Computed values

When the (0001) surface of GdCo3Ga2 (space group P6/mmm) is calculated with DFT (r2SCAN), the surface energy is 1.77 J/m2. We ran DFT (r2SCAN) on La3Ga4Si2 (space group C2/m) and found that its resistivity times mean free path along worst axis is 37.3 ×10⁻¹⁶ Ω m². We ran MACE-MPA-0 (machine-learned potential) on MnCo2Cu4Pt (space group Fmm2) and found that its shear modulus (Hill average) is 59.54 GPa, its Young's modulus (Hill average) is 157.5 GPa, its Poisson's ratio (Hill average) is 0.323, its longitudinal speed of sound in a polycrystal is 4.705 km/s, its transverse speed of sound in a polycrystal is 2.409 km/s and its elastic Debye temperature is 345.4 K. We ran DFT (r2SCAN) on PdPtGa4 (space group P4/mmm) and found that its plasma frequency is 8.16 eV, its rms Fermi velocity is 11.2 ×10⁵ m/s, its resistivity times mean free path is 8.47 ×10⁻¹⁶ Ω m², its lowest plasma frequency is 7.95 eV, its highest plasma frequency is 8.27 eV and its resistivity times mean free path along best axis is 8.23 ×10⁻¹⁶ Ω m². We ran DFT (r2SCAN) on Ta6Cr3Fe3C2 (space group Imm2) and found that its volume is 13.3 Å³/atom. We ran OFR2 on OsRhPtNi (space group Pmmm) (in the unit cell of FeRhPtNi) and found that its calculated band gap is 0.00 eV. We ran vdW-DF3-opt2 on CsTmCdTe3 (space group Cmcm) (remark: 4f levels left out) and found that its calculated least direct gap is 1.42 eV. Measurements on it find a band gap of 2.01 eV (orthorhombic). We ran r2SCAN with HSE06 band edges on a Sm-on-Rb antisite (Sm_Rb) in beta-RbSmMo2O8 (remark: further charges may be stable) and found that its emission width at 300 K (hole capture at charge +1) is 0.53 eV. When Ti5CrIr4 (space group P4/mmm) is calculated with DFT (r2SCAN) (remark: elastically unstable), the density is 12 g/cm³. When IrPt5Ni3 (space group P31m) is calculated with PET-OMat-S (machine-learned potential) (remark: without LO-TO splitting), the highest zone-center phonon frequency is 248 cm-1. We ran DFT (r2SCAN) on Co2AlSi2 (space group P-3m1) and found that its highest phonon energy is 57 meV. We ran r2SCAN shifted to the HSE06 gap on Ti2PdPtGe2 (space group Pm) and found that its calculated onset above band gap is 0.64 eV, its onset of direct absorption at 10 per μm is 2.09 eV, its direct absorption at 589 nm is 11 per μm and its efficiency of an ideal solar cell 0.5 μm thick by direct absorption is 17.4 %. We ran r2SCAN with HSE06 band edges on Sn-site Al (Al_Sn) in TiSn7O16 (space group Immm) (most favourable growth environment for this defect, position 4i, (x, y, z) = (0, 0, 0.25)) and found that its formation energy with Fermi level at valence band top (charge +1) is 2.05 eV, its formation energy with Fermi level at valence band top (charge 0) is 2.09 eV and its formation energy with Fermi level at valence band top (charge -1) is 2.87 eV. We ran DFT-PBEsol on Sb4AlNAs4 (space group I-4) ([110] axis strained uniaxially by -1%) (remark: without LO-TO splitting) and found that its highest zone-center phonon frequency is 384 cm-1. We ran r2SCAN+rVV10 on CsRbAuCl (space group R3m) and found that its hole mass (in the ab plane) is 2.3 m_e. When Na4TlY3O8 (space group R-3m) is calculated with DFT (r2SCAN), the energy above hull is 23 meV/atom, the cohesive energy is 5.16 eV/atom, the density is 5.23 g/cm³ and the formation energy with spin-orbit coupling is -2.564 eV/atom. We ran HSE06 + SOC on In0.0625Ga0.9375As0.125P0.875/In0.375Al0.125Ga0.5As on GaAs(001) and found that its electron barrier from the first layer into the second is -0.290 eV, its hole barrier from the first layer into the second is -0.345 eV, its calculated first layer's gap is 1.70 eV and its calculated second layer's gap is 1.07 eV. When HfAuGa (space group F-43m) is calculated with DFT (LDA), the lowest optical phonon at the zone centre (negative if imaginary) is 163.5 cm⁻¹. When Rb2CeO3 (space group Cmc2_1) is calculated with hybrid DFT (HSE06), the calculated least direct gap is 4.04 eV, the density is 4.55 g/cm³ and the energy above competing phases is 19 meV/atom. Experiment gives Rb2CeO3 (high-temperature, α-NaFeO2 type, R-3m) a density of 4.94 g/cm³ (powder). When TlAg2AlSe4 (space group I-4) is calculated with r2SCAN+rVV10, the electron density of states mass is 0.085 m_e, the effective density of conduction states at 300 K is 6.2e+17 per cm³, the distance to the next conduction band is 2.52 eV, the hole mass is 1.1 m_e, the hole density of states mass is 2.9 m_e and the effective density of valence states at 300 K is 1.2e+20 per cm³. We ran r2SCAN shifted to the HSE06 gap on Li4BiScO6 (space group C2) and found that its onset of direct absorption at 1 per μm is 3.84 eV, its calculated onset above band gap is 0.20 eV, its onset of direct absorption at 10 per μm is 4.17 eV, its direct absorption at 589 nm is 0.00 per μm and its efficiency of an ideal solar cell 0.5 μm thick by direct absorption is 0.2 %. We ran QSGW on Ca4AsP11 (space group P1) (+2% isotropic strain within the (100) plane) and found that its calculated smallest direct gap is 2.192 eV. When C14H14Cl2Zr (space group C2/c) is calculated with r2SCAN+rVV10, the mean Bader basin volume (Zr) is 12.4 Å³, the mean Bader basin volume (C) is 11.1 Å³, the mean Bader basin volume (H) is 6.5 Å³ and the mean Bader basin volume (Cl) is 32.5 Å³. When interstitial Se in Rb2CuTaSe4 (space group Fddd) is calculated with r2SCAN+rVV10 with HSE06 band edges, the emission width at 300 K (hole capture at charge -1) is 0.50 eV. We ran r2SCAN+rVV10 on GaSb(110) on top of PbTi3O7(100) and found that its work of separation is 0.43 J/m², its shortest distance across is 1.88 Å and its interface dipole is 0.94 eV. We ran DFT (r2SCAN) on a (013)-oriented CaLa3O4Se3 surface (space group Amm2) (2 O termination above CaSe2 and, on the other side, O termination above O and Se) and found that its mean surface energy is 0.60 J/m² and its mean tensile surface stress averaged over directions is 1.0 N/m. When Fm-3m TiC(100) on P63mc AlN(10-10) is calculated with r2SCAN+rVV10 with HSE06 band edges (remark: this method failed a lab check: a barrier's change between two metals on one substrate), the electron barrier is 2.70 eV and the hole barrier is 2.94 eV. When cadmium dichloride (space group P-3m1) is calculated with r2SCAN+rVV10, the nearest neighbours (Cd–Cl) is 2.64 Å. When BaPdBi2 (space group Cmcm) is calculated with r2SCAN+rVV10, the unscreened plasma energy of free electrons is 3.54 eV, the least unscreened plasma energy over polarisations is 2.18 eV, the lowest plasmon is 10.55 eV, the plasmonic quality −ε1/ε2 at 633 nm is 0.09, the sunlight absorbed by an opaque piece is 46 % and the daylight through a 10 nm film is 37 %. When a Si-on-N antisite (Si_N) in γ-trisilicon tetranitride is calculated with DD-RSH-CAM, the transition level below conduction band (0/-1) is 1.52 eV. When RbSrZnBr5 (space group C2/c) is calculated with r2SCAN+rVV10, the quadrupole coupling size (Sr) is 46.3 MHz, the highest NQR line (Sr) is 7.68 MHz, the field gradient Vzz (Zn) is -1.13 ×10²¹ V/m², the field gradient's asymmetry (Zn) is 0.61, the quadrupole coupling size (Zn) is 3.33 MHz and the highest NQR line (Zn) is 0.938 MHz. We ran CAM-B3LYP on InGaAl3N5 (space group R3m) (-1.5% isotropic strain within the (0001) plane) (remark: doubtful: the k-mesh, or the interpolation on it, may be too coarse) and found that its calculated smallest direct gap is 6.425 eV.